DFT results

tetragonal MgPt2Zn [P4/mmm] by PBEsol -> volume 14.5 Å3/atom
triclinic Bi2In2SO5 [P1] by r2SCAN -> volume 16.5 Å3/atom
Rb5Ce2Br12 [C2/m] by r2SCAN+U -> volume 38.6 Å3/atom
RuAlSc (Sc content 50%) [Pm-3m], random-alloy phase by r2SCAN -> volume 14.8 Å3/atom
rhombohedral Pb3Zn2Se5 [R3m], +2% biaxial strain in the (0001) plane by r2SCAN+rVV10 -> volume 27.6 Å3/atom
PrCo9Si4 [I4/mcm] by r2SCAN -> volume 12.3 Å3/atom
Cu2GaBTe4 [I-4], -1% uniaxial strain along [100] by SevenNet-l3i5+D3(BJ) (machine-learned potential) -> volume 24.1 Å3/atom
tetragonal Sr2NiO3F [P4/nmm] by r2SCAN -> volume 13.3 Å3/atom
monoclinic YGe [P2_1/m] by GAM -> volume 23.0 Å3/atom
monoclinic Ni2GaSnAl [P2/m], 1 + 1 superlattice by r2SCAN+rVV10 -> volume 14.8 Å3/atom
monoclinic PS2 [C2] by PET-OMat-S+D3(BJ) (machine-learned potential) -> volume 22.1 Å3/atom
Rb2PoI6 [I4/m] by r2SCAN+rVV10 -> volume 43.7 Å3/atom
orthorhombic CsLu2F8 [Cmmm] by r2SCAN -> volume 15.2 Å3/atom
rhombohedral Cu2AgIn4 [R-3m] by LDA -> volume 19.7 Å3/atom
monoclinic Mg3ZnO4 [Cm] by r2SCAN+rVV10 -> volume 11.7 Å3/atom
ReMnB4 [Pmmn] by r2SCAN -> volume 8.5 Å3/atom